With r²SCAN with HSE06 band edges, we obtain for the Ti5Ge3/F-terminated diamond (110) interface (remark: this method failed its lab check) a Schottky barrier to the conduction band of 2.93 eV and a Schottky barrier to the valence band of 2.36 eV.
With r²SCAN+U, we obtain for Na5Np3O12 (sodium neptunium oxide) [#189] a partial DOS of Np 6d states at E_F per eV and Np atom of 0.002, a partial DOS of Np 5f states at E_F per eV and Np atom of 2.21 and a partial DOS of O 2p states at E_F per eV and O atom of 0.037.
Calculations on BiInS (bismuth indium sulfide) [#12] (at 300 K) with r²SCAN+rVV10 yield a heat-carrier mean free path (median) of 37 nm, a median velocity of the phonons responsible for heat conduction of 1.2 km s⁻¹ and a median heat-carrier lifetime of 29 ps.
With r²SCAN+rVV10, we obtain for Bi2TeSe5 [#1] a magnetization M of 0.0 μB per atom.
Calculations on NaLiCe2S4 (sodium lithium cerium sulfide) [#74] with r2SCAN yield an EFG tensor eigenvalue V_zz for Na of 0.043 ×10²¹ V/m², a sodium electric field gradient (EFG) asymmetry parameter of 0.54, an absolute value of the nuclear quadrupole coupling constant of sodium of 0.108 MHz, a highest NQR transition frequency for Na of 0.057 MHz, an EFG tensor eigenvalue V_zz for Li of -0.005 ×10²¹ V/m² and a lithium electric field gradient (EFG) asymmetry parameter of 0.33.
With r2SCAN, we obtain for anti-B-sesquioxide-type magnesium nitride a number of electrons in occupied 2p states per N atom of 5.0 and an occupied N 2p band center relative to the valence band maximum of -1.77 eV.
With r2SCAN, we obtain for Sc3RhPd2Ga3 [P-62m] a mean atomic volume of 17 Å³/atom.
In the lab, Cu2HgSnSe4 (I-42m) shows a = 5.829, c = 11.418 Å (tetragonal, XRD) and a density of 6.514 g/cm³ (tetragonal, calculated from X-ray lattice parameters). With r2SCAN, we obtain for stannite-type Cu2HgSnSe4 a cell length a of 5.864 Å, a c-axis lattice parameter of 11.48 Å, a calculated density of 6.410 g/cc, an average nearest-neighbour interatomic distance of 2.473 Å and an average distance from Cu to its 4 nearest neighbors of 2.418 Å.